Calculated properties

With r2SCAN meta-GGA, we obtain for TiPd<sub>2</sub>Ag (#123) an Im ε<sub>inter</sub> at ħω = 0.5 eV of 32, an Im ε<sub>inter</sub> at ħω = 0.75 eV of 24, an Im ε<sub>inter</sub> at ħω = 1 eV of 20, an Im ε<sub>inter</sub> at ħω = 1.25 eV of 23, an Im ε<sub>inter</sub> at ħω = 1.5 eV of 24 and an Im ε<sub>inter</sub> at ħω = 2 eV of 28. With optB86b-vdW, we obtain for Magnéli phase tetratitanium heptoxide a formation energy per atom of -3.18 eV/atom. In the lab, it shows a formation enthalpy of -3389.6 kJ/mol (298 K). Calculations on GdAg2In (Fm-3m) with r2SCAN meta-GGA yield a gadolinium phonon band centre of 101 cm⁻¹, a silver phonon band centre of 83 cm⁻¹ and an indium phonon band centre of 97 cm⁻¹. Calculations on Zr<sub>2</sub>NbSe<sub>6</sub> (#12) with r²SCAN+rVV10 yield a stiffness matrix element C<sub>11</sub> of 41.9 GPa, a stiffness matrix element C<sub>12</sub> of 17.6 GPa, a stiffness matrix element C<sub>13</sub> of 39.5 GPa, a stiffness matrix element C<sub>22</sub> of 122 GPa, a stiffness matrix element C<sub>23</sub> of 17.5 GPa and a stiffness matrix element C<sub>33</sub> of 58.8 GPa. Calculations on the (100) surface of Mn2Ga5 (P4/mbm) (ending in half a plane of Ga over Ga and Mn) with r2SCAN meta-GGA yield a Ga surface-atom displacement along the outward normal, referenced to the slab center of 0.20 angstrom. With r2SCAN meta-GGA, we obtain for Sc2PtSn (P21/m) a 400–700 nm absorption cross section per volume of a sphere in water in the small-particle limit of 18 μm²/μm³ and a 700–1350 nm absorption cross section per volume of a sphere in water in the small-particle limit of 3.9 μm²/μm³. With r²SCAN+rVV10, we obtain for SrSn<sub>2</sub>Cl<sub>6</sub>·5H<sub>2</sub>O (#15) a CBM effective mass of 3.00 m_e. Calculations on La<sub>3</sub>Ga<sub>2</sub> (#139) (ε<sub>biax</sub> = -3% in the (001) plane) with GGA-PBEsol yield a lowest Γ-point phonon frequency excluding acoustic modes (imaginary reported as negative) of 50.54 cm⁻¹. With r²SCAN+rVV10, we obtain for C<sub>9</sub>H<sub>11</sub>NO<sub>6</sub>S (#2) a B/G of 2.63, a v<sub>l</sub> of 3.72 km s⁻¹, a S-wave velocity V<sub>S</sub> of 1.87 km s⁻¹, a mean sound velocity v<sub>m</sub> of 2.10 km s⁻¹, a Debye characteristic temperature of 300 K and a lower limit of lattice thermal conductivity of 0.96 W/(m·K). Calculations on amorphous Ta61Si34Hf5 oxide with r²SCAN+rVV10 (remark: a learned potential made the glass) yield a mass density of 5.868 g/cm3, a Young's modulus of 80.131 GPa, a ⟨CN_cation⟩ of 4.994, an avg. bond length of 1.863 angstrom and an E<sub>form</sub> of -3.012 eV/atom. Calculations on HgIF (P21/m) with r²SCAN+rVV10 shifted to the HSE06 gap yield a refractive index at 589 nm in a direction 33° from the a axis of 2.08, a n (λ = 589 nm, E at 24° to c) of 2.51 and a n<sub>b</sub>(589 nm) of 3.15. Calculations on a sheet of HfTiV<sub>2</sub>Se<sub>8</sub> (#12) (2 layers thick) with rVV10 yield an energy of cleavage of 0.46 J m⁻². With r2SCAN meta-GGA, we obtain for Sr2Pt4Sn3Sb (P-4m2) a DOS at the Fermi level (SOC included) of 0.46 per eV per atom. Calculations on the orthorhombic calcium stannate(110) surface with r2SCAN meta-GGA yield a specific surface energy of 1.44 J m⁻². With r2SCAN meta-GGA, we obtain for Ca2Ag3Ga4Al (P-4m2) an Im ε<sub>inter</sub> at ħω = 3 eV of 12 and an Im ε<sub>inter</sub> at ħω = 5 eV of 4.8. Calculations on Pt<sub>4</sub>Ni<sub>5</sub> (#139) (ε<sub>biax</sub> = -0.8% in the (001) plane) with GGA-PBEsol yield a density of states within about 0.2 eV of the Fermi energy of 1.674 states/eV per atom, an electron spin polarization in an energy window around E<sub>F</sub> of -48.85 %, a maximum local spin moment of 0.701 Bohr magnetons, a strain energy of 1.543 meV per atom and an average in-plane normal stress (+ tensile, − compressive) of -2.329 GPa. With r²SCAN+rVV10, we obtain for ZrGe<sub>2</sub>F<sub>8</sub> (#12) a vertical distance between the top and bottom atoms of a layer of 2.81 angstrom, a bulk layer spacing d of 4.94 angstrom and a closest atomic contact between neighboring layers of 2.95 angstrom. With r2SCAN meta-GGA, we obtain for ScZrRhCu (#216) ((001)-plane biaxial strain: +2.25%, cell clamped out of plane) a lowest Γ-point phonon frequency excluding acoustic modes (imaginary reported as negative) of 58.41 cm⁻¹. Calculations on a silicon antisite on the scandium site (Si<sub>Sc</sub>) in BaSc<sub>2</sub>Si<sub>3</sub>O<sub>10</sub> (#11) with r²SCAN with HSE06 band edges (remark: further charges may be stable) yield a zero-phonon line (ZPL) for hole capture at q = -1 of 4.64 eV, a Franck–Condon shift for hole capture at charge -1 of 1.77 eV, a ⟨ħω⟩ (h⁺ capture, initial q = -1) of 65 meV, a classical barrier ΔE<sub>b</sub> for non-radiative hole capture in the -1 charge state of 1.16 eV, a peak photon energy emitted if hole capture by the -1 charge state is radiative of 2.86 eV and a free-to-bound emission linewidth at 300 K (hole capture in charge state -1) of 0.87 eV. With r²SCANh, we obtain for Ca<sub>2</sub>Ti<sub>3</sub>O<sub>8</sub> (#12) a cell volume per atom of 12.2 Å³ per atom. Calculations on AgMgRuF<sub>6</sub> (#163) with r2SCAN meta-GGA yield an effective valence band density of states (300 K) of 7.2e+20 cm^-3, a splitting between the top valence band and the next same-spin band of 0.00 eV and an energy spacing ΔE between the α- and β-spin valence-band tops of 0.33 eV. With r²SCAN+rVV10, we obtain for R-3 Y6WO12(10-11) on C2/m Zn2V2O7(021) a work of separation W<sub>sep</sub> of 1.40 J m⁻², a closest atomic contact across the interface of 1.87 angstrom and an interface dipole potential step ΔV of -1.21 eV. Calculations on Sr2TeBr2 (R-3m) (+0.75% uniaxial strain along [0001]) with rVV10 yield a strain energy of 0.110 meV per atom and a stress along the uniaxial loading direction (positive for tension) of 0.127 GPa. With r²SCAN+rVV10, we obtain for AgAuSnSe4 (Imma) a wavelength of the dip in R(λ) of 410 nm and a dip reflectivity R<sub>dip</sub> of 25 %. With HSE06 hybrid DFT, we obtain for PbGaTeO<sub>6</sub> (#163) a calculated electronic band gap of 0.00 eV. With r2SCAN meta-GGA, we obtain for Y<sub>2</sub>TaRu<sub>5</sub>Si<sub>2</sub> (#127) an Im ε<sub>inter</sub> at ħω = 0.5 eV of 26, an Im ε<sub>inter</sub> at ħω = 0.75 eV of 14, an Im ε<sub>inter</sub> at ħω = 1 eV of 14, an Im ε<sub>inter</sub> at ħω = 1.25 eV of 21, an Im ε<sub>inter</sub> at ħω = 1.5 eV of 19 and an Im ε<sub>inter</sub> at ħω = 2 eV of 17. Calculations on Sc2TiPt3 (Immm) with r2SCAN meta-GGA yield a DOS at the Fermi level (SOC included) of 0.38 per eV per atom and a SOC-corrected cohesive energy of 5.90 eV/atom. With PET-MAD-S 1.6 (machine-learned potential), we obtain for MgSb4 (P21/c) a bulk modulus B<sub>0</sub> of 33 GPa. Calculations on Cs3ReCl8 (P63mc) with r²SCAN+rVV10 yield a net spin moment of 0.17 μB per atom. With TM, we obtain for PtRhCu2 (Fm-3m) a net spin moment of 0.31 μB per atom. Calculations on GdBi2O4I (P4/mmm) with r2SCAN meta-GGA yield a B/G of 1.79, a v<sub>l</sub> of 3.83 km s⁻¹, a S-wave velocity V<sub>S</sub> of 2.17 km s⁻¹, a mean sound velocity v<sub>m</sub> of 2.41 km s⁻¹, a Debye characteristic temperature of 270 K and a lower limit of lattice thermal conductivity of 0.64 W/(m·K). Calculations on PbO<sub>2</sub> (lead dioxide) (#62) (at T = 300 K) with r2SCAN meta-GGA yield a phonon frequency below which 50% of the heat is carried of 55 cm⁻¹ and a phonon frequency below which 90% of the heat is carried of 295 cm⁻¹.